DFT results

* VO2Te (No. 12): r2SCAN+U energy above hull 334 meV/atom, states at Fermi level 0.31 per eV per atom, unenhanced Sommerfeld coefficient 2.92 mJ/(mol K²), density 6.22 g/cm³, formation energy with spin-orbit coupling -1.512 eV/atom
* Cu2Pt3Ca (No. 191): r²SCAN energy above hull 34 meV/atom, cohesive energy 5.05 eV/atom, states at Fermi level 0.46 per eV per atom, unenhanced Sommerfeld coefficient 6.60 mJ/(mol K²), density 12.32 g/cm³, formation energy with spin-orbit coupling -0.545 eV/atom
* Hf2MgC (No. 166): r²SCAN energy above hull 29 meV/atom, cohesive energy 6.07 eV/atom, states at Fermi level 0.49 per eV per atom, unenhanced Sommerfeld coefficient 4.64 mJ/(mol K²), density 9.06 g/cm³, formation energy with spin-orbit coupling -0.556 eV/atom
* KW6O14(PO4)2 (Pm): r2SCAN+U energy above hull 0.0 meV/atom, states at Fermi level 0.04 per eV per atom, unenhanced Sommerfeld coefficient 3.1 mJ/(mol K²), density 6.02 g/cm³, states at Fermi level with spin-orbit coupling 0.06 per eV per atom
* Pt2FeHf (No. 123): r²SCAN energy above hull 74 meV/atom, cohesive energy 6.41 eV/atom, states at Fermi level 0.38 per eV per atom, unenhanced Sommerfeld coefficient 3.56 mJ/(mol K²), density 16.8 g/cm³, formation energy with spin-orbit coupling -0.799 eV/atom
* Au6ScCa5 (No. 65): r²SCAN energy above hull 43 meV/atom, cohesive energy 3.73 eV/atom, states at Fermi level 0.66 per eV per atom, unenhanced Sommerfeld coefficient 18.6 mJ/(mol K²), density 8.71 g/cm³, formation energy with spin-orbit coupling -0.827 eV/atom
* Zn3Au2Pu (No. 191): r²SCAN energy above hull 0.0 meV/atom, cohesive energy 2.83 eV/atom, states at Fermi level 1.04 per eV per atom, unenhanced Sommerfeld coefficient 14.64 mJ/(mol K²), density 12.45 g/cm³, formation energy with spin-orbit coupling -0.416 eV/atom
* Ba4TeAt4 (No. 12): r2SCAN+rVV10 energy above hull 21 meV/atom, states at Fermi level 0.48 per eV per atom, unenhanced Sommerfeld coefficient 10.17 mJ/(mol K²), density 5.98 g/cm³, formation energy with spin-orbit coupling -1.577 eV/atom